## GaCoRhTi in F-43m, #216
PBEsol results
conventional cell volume: 207.8 Å³
number of formula units Z: 4

## MoK2OF5 in I4mm, #107
PBEsol results
remark: doubtful: two programs disagree under PBEsol
unit cell volume: 301.8 Å³
number of atoms in the cell: 18
volume per atom: 16.77 Å³

## ZrNBr in Pmmn
HSE06+D3 results
volume of the unit cell (6 atoms): 124.0 Å³
volume per atom: 20.67 Å³

## Ba2Te3S in P1, #1
r²SCAN results
unit cell volume: 233.0 Å³
number of atoms in the cell: 6